First-principles data

Compound	Space group	Theory	Calculated least direct gap [eV]
C17H19ClN2Ti	P-1	r2SCAN+rVV10	1.61